Computed values

cubic CoFe$_7$ (space group Fm$\bar{3}$m, cubic) by MEAM (force field) -> unit cell volume 373.8 Å³, number of formula units Z 4, volume per atom 11.68 Å³
rhombohedral yttrium carbodiimide (Y$_2$(CN$_2$)$_3$) (space group R$\bar{3}$c, rhombohedral) by DFT (r2SCAN) -> unit-cell volume (hexagonal axes) 1072 Å³, number of atoms in the cell 66, volume per atom 16.24 Å³
trigonal Ni$_3$CuInBi (space group P3m1, trigonal) by PET-OMat-S (machine-learned potential) -> unit-cell volume 90.32 Å³, number of atoms in the cell 6, volume per atom 15.05 Å³
Pd (space group Im-3m) by PET-OMat-S (machine-learned potential) -> unit cell volume (2 atoms) 30.79 Å³
hexagonal YCdIn (space group P6$_3$mc, hexagonal) by DFT (r2SCAN) -> unit-cell volume (Z = 2) 150.1 Å³, volume per atom 25.02 Å³
cubic Cr$_4$GaS$_8$ (space group F$\bar{4}$3m, cubic) by DFT-PBE -> unit-cell volume (52 atoms) 972.0 Å³, volume per atom 18.69 Å³
MoNb2CN2 (space group P-6m2) by MACE-MPA-0 (machine-learned potential) -> cell volume V 65.19 Å³, number of formula units Z 1
β-BaZn2As2 (space group I4/mmm) by r2SCAN+rVV10 -> unit-cell volume (Z = 2) 226.4 Å³, volume per atom 22.64 Å³
NiAs-type SnCu (space group P6$_3$/mmc, hexagonal) by PET-OMAD-S (machine-learned potential) -> unit cell volume (Z = 2) 72.98 Å³
trigonal Cs$_3$Pb$_2$CdBr$_9$ (space group P$\bar{3}$m1, trigonal) by r2SCAN+rVV10 -> unit cell volume 569.7 Å³, number of atoms in the cell 15
tetragonal ruthenium dioxide (RuO$_2$) (space group P4$_2$/mnm, tetragonal) by PET-OMat-S (machine-learned potential) -> unit cell volume 63.69 Å³, number of formula units Z 2
triclinic BaSrAmHfO$_6$ (space group P$\bar{1}$, triclinic) by DFT (r2SCAN) -> unit-cell volume (20 atoms) 303.4 Å³
tetragonal Ta$_5$Sb$_4$ (space group I4/m, tetragonal) by DFT-PBE -> cell volume (Z = 2) 383.0 Å³
orthorhombic CaRhIn (space group Pnma, orthorhombic) by hybrid DFT (HSE06) -> unit cell volume 262.7 Å³, number of formula units Z 4
NZP-type RbHf$_2$(PO$_4$)$_3$ by DFT (r2SCAN) -> cell volume (hexagonal axes, Z = 6) 1585 Å³
Mg4ScAg (space group P4/mmm) by AM05+SOC -> volume of the conventional unit cell 126.0 Å³, number of formula units Z 1, volume per atom 21.00 Å³